First-principles data

Fe₃Mg₃O₈ (C2/m)
functional: r2SCAN+U
unit cell volume: 299.6 Å³
number of atoms in the cell: 28

half-Heusler ScPdSb (F-43m)
functional: PBEsol
unit cell volume (12 atoms): 249.3 Å³
volume per atom: 20.77 Å³

Ga₂TeSe (P6₃mc)
functional: SCAN+rVV10
volume of the unit cell (8 atoms): 219.0 Å³
volume per atom: 27.37 Å³

Sn₃PtBa (I4mm)
functional: OFR2
unit cell volume (Z = 2): 264.9 Å³

Bi₃SbTe₆ (Pm)
functional: PET-OMat-S+D3(BJ) (machine-learned potential)
cell volume V (Z = 1): 333.7 Å³

MnGe₂Se₄ (Cm)
functional: r2SCAN+rVV10
cell volume (Z = 4): 628.6 Å³

NaAgO (I4/mmm)
functional: PBEsol
unit-cell volume: 406.4 Å³
number of atoms in the cell: 24

Ni₂PdCoFe₂ (C2/m)
functional: r²SCAN
volume of the conventional unit cell: 143.6 Å³
number of atoms in the cell: 12

SrBaS₂ (P6₃/mmc)
functional: r2SCAN+rVV10
unit cell volume: 236.6 Å³
number of formula units Z: 2
volume per atom: 29.57 Å³

Ga₃Pt₅ (Pmma)
functional: r²SCAN
cell volume (Z = 2): 242.7 Å³

Ru₂PbS₆ (P-31m)
functional: LDA
unit cell volume: 160.7 Å³
number of formula units Z: 1

beryllium fluoride (I-4)
functional: r²SCAN
unit-cell volume (30 atoms): 555.0 Å³

NbTiO₄ (F222)
functional: MACE-MPA-0 (machine-learned potential)
volume of the conventional unit cell (Z = 4): 300.1 Å³

gallium niobate (C2/m)
functional: MACE-MPA-0 (machine-learned potential)
volume of the conventional unit cell (24 atoms): 312.3 Å³
volume per atom: 13.01 Å³

9R sodium
functional: r²SCAN
unit cell volume (hexagonal axes, 9 atoms): 339.8 Å³

ZnCuAuRh (Pmmm)
functional: SevenNet-l3i5 (machine-learned potential)
unit cell volume (Z = 1): 58.57 Å³
volume per atom: 14.64 Å³

potassium thioantimonate (Cmc2₁)
functional: PBE+D3
conventional cell volume (32 atoms): 900.2 Å³

HoV6Ge4Si2 (P6/mmm)
functional: PBE
cell volume V (13 atoms): 198.2 Å³

MoIn₃O₆ (R3)
functional: r2SCAN+U
unit-cell volume (hexagonal axes, Z = 3): 378.9 Å³

KCsTeF₆ (P312)
functional: BEEF-vdW
volume of the unit cell (9 atoms): 226.0 Å³

Al₂Hf₈C₃N₃ (P-3m1)
functional: PBEsol
cell volume V (16 atoms): 221.5 Å³

SnCuFe (F-43m)
functional: r²SCAN
volume of the unit cell: 207.0 Å³
number of atoms in the cell: 12
volume per atom: 17.25 Å³

Sn₂SiGeO₈ (Imm2)
functional: r²SCAN
unit cell volume: 248.7 Å³
number of atoms in the cell: 24
volume per atom: 10.36 Å³

In₉Ni₂K (P6/mmm)
functional: PBE
cell volume V: 298.4 Å³
number of formula units Z: 1

chromium tantalate (I4₁md)
functional: r2SCAN+U
unit cell volume (24 atoms): 261.6 Å³

MgAg₂GeTe₄ (I-4)
functional: r2SCAN+rVV10
unit cell volume: 502.4 Å³
number of formula units Z: 2

Ta2CO (P4/mmm)
functional: r²SCAN
unit cell volume (4 atoms): 44.28 Å³
volume per atom: 11.07 Å³

Ga₂AgLiS₄ (I-4)
functional: r²SCAN
unit-cell volume: 332.3 Å³
number of formula units Z: 2

In₂Rh₂Cs (P4/nmm)
functional: r2SCAN+rVV10
unit-cell volume: 249.7 Å³
number of atoms in the cell: 10

Mo₂Hf₃N₅ (R-3m)
functional: PBEsol
conventional cell volume (hexagonal axes, Z = 3): 322.1 Å³

Na4CdAs2 (R-3m)
functional: HSE06
volume of the conventional unit cell (hexagonal axes, Z = 3): 602.5 Å³
volume per atom: 28.69 Å³

IrKO₃ (Pn-3)
functional: r²SCAN
unit cell volume: 846.0 Å³
number of atoms in the cell: 60